Formula & Symmetry & Case & Theory & N(E) within ~0.2 eV of E_F [states/eV per atom] & Total energy per atom referenced to zero strain [meV atom⁻¹] & Mean biaxial stress (tension positive) [GPa] \\
\hline
Ga3AlBSb5 & R3m, rhombohedral & +1% biaxial strain parallel to (0001) & HSE06 & 0.029 & 2.140 & 1.255 \\